Simulation summary

Q: What does r2SCAN give for Li2HgBr4 [I-42m] (at 1.5 GPa)?
A: The calculated lowest direct band-gap energy E_dir is 2.759 eV.

Q: What does r2SCAN give for LaInTeO6 [P312]?
A: The in-plane (ab) electron effective mass is 0.52 mₑ and the m_e*[001] is 0.59 mₑ.

Q: What does r2SCAN give for Ba4Ti3O10 [Fmm2]?
A: The Froehlich coupling parameter of the electron polaron is 3.35, the stabilisation energy of the electron polaron is 268 meV, the electron polaron effective mass is 4.6 mₑ and the average LO phonon energy is 76 meV.

Q: What does r2SCAN give for BaSnF6 [R-3, No. 148]?
A: The EFG V_zz (F) is 10.9 ×10²¹ V/m² and the F-site field-gradient asymmetry parameter is 0.31.